First-principles data

As5 B4 Sc1 (space group I-4) / HSE06 hybrid DFT / volume of the conventional unit cell (20 atoms) 319.8 Å³
As1 Ga3 N5 Sb3 (space group P3m1) / r2SCAN+D3(BJ) / volume of the conventional unit cell 209.3 Å³ / number of formula units Z 1